Calculated properties

Formula & Symmetry & Method & Result \\
\hline
Ag2 La1 Zn10 & Fmmm & r2SCAN meta-GGA & nearest neighbours (Zn–Zn) 2.57 Å; nearest neighbours (Ag–Ag) 2.62 Å; nearest neighbours (La–Zn) 3.24 Å \\
SrCu2Ga3 & Cmcm & r2SCAN meta-GGA & nearest neighbours (Cu–Ga) 2.46 Å; nearest neighbours (Sr–Ga) 3.27 Å \\
Ba2 Fe2 Li1 N3 & C2/c & r2SCAN meta-GGA & nearest neighbours (Fe–N) 1.86 Å; nearest neighbours (Li–N) 1.98 Å; nearest neighbours (Ba–N) 2.72 Å \\
BaCaAu4Sn2 & R-3m & r2SCAN meta-GGA & nearest neighbours (Ca–Au) 2.89 Å; nearest neighbours (Au–Sn) 2.94 Å; nearest neighbours (Ba–Au) 3.38 Å \\
P5 Pd12 & I4/m & r2SCAN meta-GGA & nearest neighbours (Pd–P) 2.37 Å \\
C2 Cr1 Ga2 Mo3 & P3m1 & r2SCAN meta-GGA & nearest neighbours (Cr–C) 2.01 Å; nearest neighbours (Mo–C) 2.11 Å; nearest neighbours (Cr–Ga) 2.73 Å; nearest neighbours (Mo–Ga) 2.73 Å \\
Ag1 Li1 Se3 Zr1 & P2$_1$/m & r2SCAN meta-GGA & nearest neighbours (Ag–Se) 2.54 Å; nearest neighbours (Zr–Se) 2.64 Å; nearest neighbours (Li–Se) 2.71 Å \\
Mo1 O6 Sr2 V1 & Pmmm & r²SCAN+U & nearest neighbours (V–O) 1.85 Å; nearest neighbours (Mo–O) 1.89 Å; nearest neighbours (Sr–O) 2.73 Å \\
Ga1 Ni4 Si3 Y2 & P-4m2 & r2SCAN meta-GGA & nearest neighbours (Ni–Si) 2.28 Å; nearest neighbours (Ni–Ga) 2.36 Å; nearest neighbours (Y–Ni) 3.01 Å \\
Al2 Ba2 Si3 & C2/m & r2SCAN meta-GGA & nearest neighbours (Si–Si) 2.29 Å; nearest neighbours (Al–Si) 2.55 Å; nearest neighbours (Ba–Si) 3.22 Å \\
La2 Mg1 O6 W1 & P-1 & r²SCAN+U & nearest neighbours (W–O) 2.02 Å; nearest neighbours (Mg–O) 2.04 Å; nearest neighbours (La–O) 2.41 Å \\
Al7 La3 Pd4 & C2/m & r2SCAN meta-GGA & nearest neighbours (Pd–Al) 2.51 Å; nearest neighbours (La–Pd) 2.97 Å \\
Li2 S4 Ti1 U1 & P2/m & r2SCAN meta-GGA & nearest neighbours (Ti–S) 2.58 Å; nearest neighbours (Li–S) 2.61 Å; nearest neighbours (U–S) 2.68 Å \\
Y2Ni5Zn12 & R-3m & r2SCAN meta-GGA & nearest neighbours (Ni–Zn) 2.45 Å; nearest neighbours (Ni–Ni) 2.53 Å; nearest neighbours (Y–Ni) 2.87 Å \\
CaNbO3 & R-3c & r2SCAN meta-GGA & nearest neighbours (Nb–O) 2.03 Å; nearest neighbours (Ca–O) 2.36 Å \\
Co8 Mo1 & I4/mmm & r2SCAN meta-GGA & nearest neighbours (Co–Co) 2.44 Å; nearest neighbours (Mo–Co) 2.55 Å \\
PuAm2O6 & P-3m1 & r²SCAN+U & nearest neighbours (Pu–O) 2.32 Å; nearest neighbours (Am–O) 2.33 Å \\
Tl2Cu2MnTe4 & C2/m & r²SCAN+rVV10 & nearest neighbours (Cu–Cu) 2.57 Å; nearest neighbours (Cu–Te) 2.59 Å; nearest neighbours (Mn–Te) 2.77 Å; nearest neighbours (Tl–Te) 3.37 Å \\
Ag1 Bi1 F4 & I4$_1$md & r2SCAN meta-GGA & nearest neighbours (Bi–F) 2.16 Å; nearest neighbours (Ag–F) 2.40 Å \\
Er2 Na3 Sm1 Te6 & C2/m & r²SCAN+rVV10 & nearest neighbours (Er–Te) 3.06 Å; nearest neighbours (Sm–Te) 3.12 Å; nearest neighbours (Na–Te) 3.17 Å \\
Mg1 Ru1 Sb1 & P4/nmm & r2SCAN meta-GGA & nearest neighbours (Ru–Sb) 2.67 Å; nearest neighbours (Mg–Ru) 2.77 Å \\
TlZnCrCl6 & P312 & r²SCAN+U+rVV10 & nearest neighbours (Cr–Cl) 2.36 Å; nearest neighbours (Zn–Cl) 2.45 Å; nearest neighbours (Tl–Cl) 3.14 Å \\
Pd3 Se2 Sn2 & R-3m & r2SCAN meta-GGA & nearest neighbours (Pd–Se) 2.46 Å; nearest neighbours (Pd–Sn) 2.91 Å; nearest neighbours (Sn–Se) 2.95 Å \\
PdSe (palladium(II) selenide) & P4$_2$/m & r2SCAN meta-GGA & nearest neighbours (Pd–Se) 2.44 Å \\